DFT results

Calculations on infinite-layer CaCoO<sub>2</sub> (P4/mmm) with SevenNet-l3i5 (machine-learned potential) yield a volume of the conventional unit cell of 48.86 Å³ and a number of formula units Z of 1.
Calculations on zinc-blende SiGe (F-43m) with GGA-PBEsol yield a conventional cell volume (8 atoms) of 171.7 Å³.